r²SCAN+rVV10 predicts that a fcc Pt(100)/monoclinic Ga4GeO8(20-1) stack (remark: this method failed a lab check: work of separation) has an ideal work of separation of 0.64 J/m2.

r²SCAN+rVV10 predicts that NaLiBrCl (P63mc) has a magnitude of the Li quadrupole coupling constant of 0.103 MHz, a highest Li NQR frequency of 0.051 MHz, a V_zz at the Br nucleus of -4.36 ×10²¹ V/m², a Br-site field-gradient asymmetry parameter of 0.00, a magnitude of the Br quadrupole coupling constant of 32.5 MHz and a highest Br NQR frequency of 16.3 MHz.

HSE06 hybrid DFT gives the Cu2ZnSiSe2S2 (1 1 1) surface (Fmm2, #42) (terminated by half a plane of Zn, with S beneath, from the bulk band edges) a valence band maximum below the vacuum level of 5.97 eV.

r²SCAN+rVV10 gives Cs3PaCl7 (Cm, #8) a closest Pa–Cl contact distance of 2.67 Å and a closest Cs–Cl contact distance of 3.32 Å.

r²SCAN+rVV10 gives (NH4)2RuCl6 (Fm-3m, #225) a μ_0M_s of 0.10 T.

r2SCAN meta-GGA predicts that VFeZn2 (I4/mmm, #139) has an elastic constant C11 of 249 GPa, an elastic constant C12 of 19.4 GPa, an elastic constant C13 of 94.5 GPa, an elastic constant C33 of 135 GPa, an elastic constant C44 of 112 GPa and an elastic constant C66 of 18.7 GPa.

r2SCAN meta-GGA predicts that LuSiO (R-3m, #166) has a direction-averaged hole mass m_h (harmonic mean) of 0.614 mₑ.

r2SCAN meta-GGA predicts that NpIr3B2 (P6/mmm, #191) has a DOS at the Fermi level of 0.35 per eV per atom.

r²SCAN+rVV10 gives TlHgScBr6 (P312, #149) a m_e* of 1.20 mₑ.

r²SCAN+SOC gives holes in LiYSe2 (R-3m, #166) a maximum power factor divided by relaxation time at room temperature of 6.8 ×10¹⁰ W/(m K² s), a maximum power factor divided by relaxation time at 600 K of 20 ×10¹⁰ W/(m K² s) and a maximum power factor divided by relaxation time at 900 K of 36 ×10¹⁰ W/(m K² s).

rev-vdW-DF2 predicts that the ordered Sn0.2Ge0.8Te (0 1 0) surface (Cm, #8) (4.2 Å thick) (remark: doubtful: it includes the strain energy of another functional's geometry) has a surface energy per unit area of 0.31 J/m2.

r2SCAN meta-GGA gives MnRu5Si4 (P4/mmm, #123) an elastic constant C11 of 485 GPa, an elastic constant C12 of 140 GPa, an elastic constant C13 of 146 GPa, an elastic constant C33 of 424 GPa, an elastic constant C44 of 79.0 GPa and an elastic constant C66 of 99.8 GPa.